## Al5InLa2 (space group Amm2)
r2SCAN meta-GGA results
K0: 63 GPa

## perovskite O3ScV
r²SCAN+U results
K0: 202 GPa